First-principles data

Crystal & Symmetry & System & Method & Remark & Result \\
\hline
ilmenite NiTiO3 & R-3 & (11-20) surface, 5.0 Å film & LDA+U & not the ground state & surface ionization potential (IP) 6.67 eV \\
MgSnTeO6 & P-31c & - & DFT-r2SCAN & - & Te–O nearest-neighbor distance 1.93 Å; Mg–O nearest-neighbor distance 2.04 Å; Sn–O nearest-neighbor distance 2.09 Å \\
Y$_{4}$Pd$_{3}$Ga$_{16}$ & P4/mmm, no. 123 & (111) surface plane & DFT-PBEsol & - & vacuum work function 3.93 eV \\
Pb$_{3}$PuO$_{6}$ & R$\bar{3}$, no. 148 & - & r²SCAN+U & - & absolute difference between majority- and minority-spin VBM energies 0.32 eV; opposite-spin conduction band edge above the CBM 0.28 eV \\
ZnHg$_{3}$S$_{2}$Te$_{2}$ & R3m, no. 160 & using the CdHg$_{3}$S$_{2}$Te$_{2}$ cell parameters & DFT-r2SCAN & - & wavenumber of the lowest-lying optical phonon at the Brillouin zone centre (negative if imaginary) 20.07 1/cm \\
K2Cu(SeO4)2 & P-1 & - & r²SCAN+U & - & Curie–Weiss temperature 0.45 K \\
a-Ni$_{50}$Ti$_{50}$ (at.%) & - & - & DFT-r2SCAN & a learned potential made the glass; this method failed its lab check & thermal conductivity at room temperature 4.33 W/(m K); electronic part of the thermal conductivity (κ$_{el}$) at room temperature 3.48 W/(m K); lattice component of the thermal conductivity at room temperature 0.85 W/(m K) \\
Ni$_{5}$Zn$_{3}$ & Cmmm, no. 65 & - & DFT-r2SCAN & - & total magnetic moment per atom 0.14 μ_B/atom \\
Sc$_{2}$SbSe & R$\bar{3}$m, no. 166 & - & DFT-r2SCAN & - & (ρλ)_ab 16.03 10⁻¹⁶ Ω m²; ρλ along the c-axis 17.19 10⁻¹⁶ Ω m² \\
V$_{12}$Rh$_{3}$Pt & Pmmm, no. 47 & - & DFT-r2SCAN & - & volume-specific absorption cross-section σ$_{abs}$/V of a small sphere in H₂O (400–700 nm) 10 μm²/μm³; volume-specific absorption cross-section σ$_{abs}$/V of a small sphere in H₂O (700–1350 nm) 2.5 μm²/μm³ \\
RuTiAl & I4mm & +4.5% shear strain between [110] and [001] & DFT-HSE06 & - & calculated E$_{g}$ 0.00 eV \\
BaLa$_{2}$Co$_{3}$O$_{9}$ & Cm, no. 8 & - & r²SCAN+U & - & total magnetic moment per atom 0.00 μ_B/atom \\
Tl2AgMnBr5 & Cmc21 & - & r²SCAN+U+rVV10 & - & average manganese spin moment with its induced spin polarisation included 5 Bohr magnetons \\
Sr$_{2}$Pt$_{3}$Sn & R$\bar{3}$m, no. 166 & - & DFT-r2SCAN & - & hyperbolic bandwidth 0.00 eV; ⟨ε$_{2}$^inter⟩ (800–2500 nm) 38 \\
Ca$_{2}$Sn$_{2}$AsP & P4mm, no. 99 & - & r²SCAN+rVV10 & - & E$_{form}$ -0.88 eV atom⁻¹ \\
Sr$_{3}$Zn$_{3}$Ga$_{2}$ & Cmcm, no. 63 & - & DFT-r2SCAN & metallic, and in good metals electrons carry most of the heat & bulk/shear modulus ratio 1.47; longitudinal acoustic velocity 3.72 km s⁻¹; transverse speed of sound 2.22 km s⁻¹; average speed of sound 2.46 km s⁻¹; Debye temperature θ$_{D}$ 249 K; κ$_{min}$ 0.53 W/(m K) \\